According to r2SCAN+U, Mo2(PO4)(P2O7) (C2, #5) has an energy above the hull (EAH) of 20 meV/atom and a calculated density of 3.54 g/cm^3.